Computed values

## Cd2STe [Pmn21]
PET-OMAD-S (machine-learned potential) results
remark: without LO-TO splitting
highest-frequency Γ mode without LO–TO splitting: 269 cm-1

## ScPd8Te2 [Immm]
r2SCAN results
interband part of Im ε(ω) at a photon energy of 0.5 eV: 60
interband part of Im ε(ω) at a photon energy of 0.75 eV: 33
interband part of Im ε(ω) at a photon energy of 1 eV: 30
interband part of Im ε(ω) at a photon energy of 1.25 eV: 27
interband part of Im ε(ω) at a photon energy of 1.5 eV: 23
interband part of Im ε(ω) at a photon energy of 2 eV: 21

## orthorhombic Ba2MgBiSb [Cmc2_1, No. 36], substitutional O impurity at the Bi site (OBi)
r2SCAN+rVV10 with HSE06 band edges results
charge-state transition level (+/0) referenced to the VBM: 0.89 eV
charge-state transition level (+/0) under the CBM: 0.31 eV

## Y4Ru2Ag [R-3m]
r2SCAN results
rigidity modulus: 28.1 GPa
Young's modulus (Y): 76.0 GPa
Poisson's ratio ν: 0.35
crystal density: 6.83 g cm⁻³
bulk modulus: 84.8 GPa
elastic anisotropy (universal index): 1.3

## SmCo3B2 [P6/mmm]
PBEsol results
unit-cell parameter a: 5.048 Å
lattice constant c: 2.892 Å
crystal density: 9.075 g cm⁻³
average nearest-neighbor distance: 2.193 Å
d_min(Sm–first shell): 2.892 Å
longest Sm bond length in the first coordination shell: 2.915 Å
lab value: a = 5.101 Å (298 K)

## tetragonal Co3ZnAl2 [P4/mmm, No. 123]
r2SCAN results
volume: 11.4 Å3/atom

## orthorhombic Ti8MoGa2 [Immm, No. 71]
r2SCAN results
d_NN(Ti–Mo): 2.45 Å
d_NN(Ti–Ga): 2.78 Å
nearest-neighbour Ti–Ti distance: 2.79 Å

## tetragonal ordered BeSn0.5Ge0.5P2 [I-4, No. 82], (001) plane strained biaxially by -1.5%, remaining dimensions unchanged
PBEsol+D3 results
calculated minimum direct band gap: 1.088 eV

## orthorhombic SrSe2 [Pnma, No. 62]
HSE06 results
calculated min. direct gap: 1.14 eV
calculated band gap with SOC: 0.92 eV

## Ti2Pt2SnGe [Pm]
r2SCAN results
VB1–VB2 splitting: 0.00 eV

## triclinic C14H20MnN2O14 [P-1, No. 2]
HSE06 results
calculated band-gap energy: 2.49 eV

## monoclinic Sr3Pd2As4 [C2/m, No. 12]
r2SCAN results
elastic tensor component C11: 98.7 GPa
elastic tensor component C12: 45.7 GPa
elastic tensor component C13: 40.4 GPa
elastic tensor component C22: 134 GPa
elastic tensor component C23: 51.9 GPa
elastic tensor component C33: 110 GPa

## rhombohedral Tl4Sm3ErS8 [R-3m, No. 166]
r2SCAN+rVV10 results
VB1–VB2 splitting: 0.68 eV

## monoclinic ordered MgSnAs1.5P0.5 [C2, No. 5], vacant As site (VAs), at (0, 0.26, 0), Wyckoff 2a
r2SCAN+rVV10 with HSE06 band edges results
ZPL for capture of a valence-band hole (initial charge state -1): 0.78 eV
Franck–Condon relaxation energy on hole trapping by the -1 charge state: 0.24 eV
average phonon energy ⟨ħω⟩ for hole trapping at a defect of charge -1: 16 meV
Huang–Rhys factor (lower bound) for hole capture in the -1 charge state: 15.1
crossing-point barrier for nonradiative multiphonon hole capture by the center in charge state -1: 0.29 eV
emission peak energy for radiative hole capture in charge state -1: 0.53 eV

## monoclinic Ca6Ge2O [P2_1/c, No. 14]
HSE06 results
calculated band-gap energy: 0.84 eV

## tetragonal Ba2SbO4 [I4/mmm, No. 139]
r2SCAN results
bulk elastic modulus: 105 GPa